Compound, Space group, Functional, Total spin moment [μB per formula unit]
monoclinic Ga2SnO3 (gallium tin oxide), P2_1/m, r2SCAN+rVV10, 0.00